Task: estimate the r²SCAN+rVV10 result for potassium tetrachloroiodate in I4/mcm, #140.
Answer: magnitude of CQ(I) 3048 MHz, highest-frequency I NQR line 914 MHz, Vzz at the Cl nucleus 23.3 ×10²¹ V/m², quadrupole asymmetry parameter for chlorine 0.01, magnitude of CQ(Cl) 46.0 MHz and highest-frequency Cl NQR line 23.0 MHz

Task: estimate the r2SCAN result for NiRuP in P4/nmm.
Answer: magnitude of CQ(Ru) 28.5 MHz and highest-frequency Ru NQR line 8.23 MHz

Task: estimate the r2SCAN result for BaBiO(AsO4) in P-1.
Answer: magnitude of CQ(Bi) 841 MHz, highest-frequency Bi NQR line 138 MHz, Vzz at the As nucleus -3.94 ×10²¹ V/m², quadrupole asymmetry parameter for arsenic 0.93, magnitude of CQ(As) 29.6 MHz and highest-frequency As NQR line 16.8 MHz

Q: What does r2SCAN give for Ag3 Ca1 Mg2 in P4/mmm, #123?
A: The magnitude of CQ(Mg) is 1.05 MHz and the highest-frequency Mg NQR line is 0.314 MHz.

Q: What does r2SCAN give for Al1 Pt2 Ti1 in I4/mmm, #139?
A: The magnitude of CQ(Al) is 4.14 MHz and the highest-frequency Al NQR line is 1.24 MHz.

Task: estimate the r²SCAN+rVV10 result for Eu1 K1 Te3 Zn1 in Cmcm, #63.
Answer: magnitude of CQ(Eu) 21.9 MHz, highest-frequency Eu NQR line 6.34 MHz, Vzz at the Zn nucleus -2.57 ×10²¹ V/m², quadrupole asymmetry parameter for zinc 0.52, magnitude of CQ(Zn) 7.58 MHz and highest-frequency Zn NQR line 2.17 MHz

Task: estimate the r²SCAN+rVV10 result for Br1 Ca2 Cl1 F2 in P4mm, #99.
Answer: magnitude of CQ(Cl) 8.72 MHz, highest-frequency Cl NQR line 4.36 MHz, Vzz at the F nucleus 0.65 ×10²¹ V/m² and quadrupole asymmetry parameter for fluorine 0.63

Task: estimate the r²SCAN+rVV10 result for Br3 In1 Li2 in P4̄m2, #115.
Answer: magnitude of CQ(In) 2.53 MHz and highest-frequency In NQR line 0.422 MHz

Task: estimate the r²SCAN+rVV10 result for Cl4 Cs2 S1 in I4/mmm, #139.
Answer: magnitude of CQ(S) 82.8 MHz, highest-frequency S NQR line 41.4 MHz, Vzz at the Cl nucleus 20.0 ×10²¹ V/m², quadrupole asymmetry parameter for chlorine 0.01, magnitude of CQ(Cl) 39.5 MHz and highest-frequency Cl NQR line 19.8 MHz

Task: estimate the r2SCAN result for In2 Ni1 Rh4 Sc1 in P4/mmm, #123.
Answer: magnitude of CQ(Ni) 33.8 MHz, highest-frequency Ni NQR line 16.9 MHz, Vzz at the Rh nucleus 1.02 ×10²¹ V/m² and quadrupole asymmetry parameter for rhodium 0.29

Q: What does r2SCAN give for As2 In1 Zn2 in P3̄m1, #164?
A: The magnitude of CQ(In) is 8.05 MHz, the highest-frequency In NQR line is 1.34 MHz, the Vzz at the As nucleus is 4.18 ×10²¹ V/m², the quadrupole asymmetry parameter for arsenic is 0.00, the magnitude of CQ(As) is 31.5 MHz and the highest-frequency As NQR line is 15.7 MHz.

Q: What does r2SCAN give for ZnBeS2 in R3m?
A: The magnitude of CQ(Be) is 0.108 MHz and the highest-frequency Be NQR line is 0.054 MHz.